DFT results

When tetragonal Rb₂HgSnTe₄ (space group No. 121) is calculated with r²SCAN, the shear elastic modulus is 10 GPa and the Young's modulus of elasticity is 24 GPa.
We ran r2SCAN+rVV10 on orthorhombic ZrTe₅ (space group No. 63) and found that its shear elastic modulus is 12 GPa and its Young's modulus of elasticity is 32 GPa. In the lab, it shows a Young's modulus of 110 GPa (orthorhombic, single crystal, 298 K, approximate value, flexural mode, vibrating reed).
When cubic Ni₂ZnIn (space group No. 225) is calculated with r²SCAN, the shear elastic modulus is 32.8 GPa, the Young's modulus of elasticity is 91.7 GPa, the lateral contraction ratio ν is 0.40, the volumetric mass density is 9.24 g/cc, the K is 151 GPa and the Ranganathan–Ostoja-Starzewski anisotropy index is 11.
When NaLi2Ga4SbTe6 (space group P1) is calculated with r²SCAN, the shear elastic modulus is 14 GPa and the Young's modulus of elasticity is 37 GPa.